{"formula": "MnFePt2", "sg": "I-4m2", "xc": "DFT-PBEsol", "unit cell volume [Å³]": 109.0, "number of formula units Z": 2}
{"formula": "Pt2AgSn", "sg": "Fm-3m", "xc": "DFT-r2SCAN", "cell volume V (16 atoms) [Å³]": 270.9}
{"formula": "Ti2MoGa2", "sg": "P4/mbm", "xc": "DFT-r2SCAN", "unit cell volume (10 atoms) [Å³]": 156.5}
{"formula": "LaRh2O6", "sg": "P-31m", "xc": "MACE-MPA-0 (machine-learned potential)", "cell volume [Å³]": 122.9, "number of atoms in the cell": 9}
{"formula": "Mg4GeSe4S", "sg": "Cm", "xc": "DFT-r2SCAN", "conventional cell volume [Å³]": 408.4, "number of atoms in the cell": 20}
{"formula": "FeSO4", "sg": "Pnma", "xc": "vdW-DF2", "unit-cell volume (24 atoms) [Å³]": 304.3, "volume per atom [Å³]": 12.68}
{"formula": "NiRu3Si8", "sg": "Pm-3m", "xc": "PET-OMat-S (machine-learned potential)", "unit cell volume (Z = 1) [Å³]": 177.9}
{"formula": "V2Zn3", "sg": "P-1", "xc": "PET-OMat-S (machine-learned potential)", "unit-cell volume (5 atoms) [Å³]": 70.95}
{"formula": "Au2In", "sg": "Cmc2_1", "xc": "DFT-r2SCAN", "unit cell volume (12 atoms) [Å³]": 240.8}
{"formula": "Ti3Mo3C4Si2", "sg": "P-3m1", "xc": "SevenNet-l3i5 (machine-learned potential)", "cell volume [Å³]": 144.7, "number of atoms in the cell": 12}
{"formula": "CsKSb3", "sg": "Fmmm", "xc": "PET-MAD-S 1.6 (machine-learned potential)", "unit cell volume [Å³]": 1785, "number of formula units Z": 8, "volume per atom [Å³]": 44.62}
{"formula": "Ca4Mg3H14", "sg": "P-62m", "xc": "DFT-r2SCAN", "volume of the conventional unit cell (21 atoms) [Å³]": 228.5}
{"formula": "Hg2ZnSTe2", "sg": "P3m1", "xc": "DFT-PBEsol", "unit cell volume (Z = 1) [Å³]": 174.3}
{"formula": "Tl2Hg2CdTe4", "sg": "Cc", "xc": "r2SCAN+rVV10", "unit cell volume (Z = 4) [Å³]": 1158}
{"formula": "Y2Pd2Bi", "sg": "P4/mbm", "xc": "DFT-r2SCAN", "cell volume V [Å³]": 227.1, "number of atoms in the cell": 10, "volume per atom [Å³]": 22.71}
{"formula": "ZrSeS", "sg": "P213", "xc": "DFT-PBEsol", "unit-cell volume (12 atoms) [Å³]": 258.0}
{"formula": "stishovite (SiO2)", "xc": "DFT-r2SCAN", "unit-cell volume [Å³]": 46.76, "number of formula units Z": 2}
{"formula": "K6O2Se", "sg": "P-31m", "xc": "r2SCAN+D3(BJ)-ATM", "cell volume V (Z = 1) [Å³]": 281.8, "volume per atom [Å³]": 31.31}
{"formula": "YLuO2H2", "sg": "P-4m2", "xc": "DFT-r2SCAN", "conventional cell volume [Å³]": 141.4, "number of atoms in the cell": 12, "volume per atom [Å³]": 11.78}
{"formula": "GeTa2O6", "sg": "C2/c", "xc": "DFT-PBEsol", "unit-cell volume [Å³]": 457.6, "number of atoms in the cell": 36}
{"formula": "Ca2ZnN2", "sg": "I4/mmm", "xc": "DFT-PBE", "unit-cell volume [Å³]": 162.9, "number of formula units Z": 2}
{"formula": "Hg7S2Te5", "sg": "R3m", "xc": "DFT-PBEsol", "conventional cell volume (hexagonal axes, 42 atoms) [Å³]": 1340}
{"formula": "BiPTe2IBr", "sg": "Pm", "xc": "PET-OMat-S+D3(BJ) (machine-learned potential)", "unit cell volume (6 atoms) [Å³]": 190.8, "volume per atom [Å³]": 31.80}
{"formula": "AuSn", "sg": "R-3m", "xc": "PET-MAD-S 1.6 (machine-learned potential)", "volume of the conventional unit cell (hexagonal axes, 6 atoms) [Å³]": 138.8}